Calculated properties

CoO₆PbRu [P312, no. 149] by r2SCAN+U -> unit-cell volume 100.4 Å³, number of atoms in the cell 9, volume per atom 11.15 Å³
B₃V [C2/m, no. 12] by PBEsol -> unit-cell volume (Z = 4) 121.7 Å³
HfS₈TiZr₂ [Pmm2, no. 25] by PBEsol -> unit-cell volume (12 atoms) 225.8 Å³
CdF₆Hf [R3̄, no. 148] by MS-B86bl -> unit-cell volume (hexagonal axes) 464.4 Å³, number of formula units Z 3, volume per atom 19.35 Å³
LiI [P63mc] by PBEsol+D3(BJ) -> unit-cell volume 121.0 Å³, number of atoms in the cell 4
Al₃GaRu₆W₂ [I4mm, no. 107] by PBEsol -> unit-cell volume 328.6 Å³, number of formula units Z 2, volume per atom 13.69 Å³
AsS [C2/c] by CHGNet 0.3.0+D3(BJ) (machine-learned potential) (remark: doubtful: it relaxed to a cell whose proportions differ from the given one's by over 8%) -> unit-cell volume 687.0 Å³, number of atoms in the cell 32
CsInS2 [I4/mcm] by PET-OMAD-S (machine-learned potential) -> unit-cell volume 466.7 Å³, number of formula units Z 4, volume per atom 29.17 Å³
TiTa(PO4)3 [R3c] by r2SCANh -> unit-cell volume (hexagonal axes, 102 atoms) 1409 Å³
chalcopyrite silver selenogallate [I4̄2d, no. 122] by r²SCAN -> unit-cell volume 398.1 Å³, number of atoms in the cell 16
Ge₅Se₇Sn₂ [R3̄m, no. 166] by r²SCAN -> unit-cell volume (hexagonal axes, Z = 3) 988.6 Å³
CuO₃Ta [C2/m, no. 12] by PBEsol -> unit-cell volume (Z = 8) 551.9 Å³, volume per atom 13.80 Å³